DFT results

formula & space group & functional & result \\
\hline
RbLiCl2 & Cmcm & r²SCAN & unit cell volume 428.8 Å³; number of formula units Z 4 \\
MgCd$_3$ZnTe$_5$ & R3m & GGA-PBEsol & conventional cell volume (hexagonal axes) 983.0 Å³; number of formula units Z 3; volume per atom 32.77 Å³ \\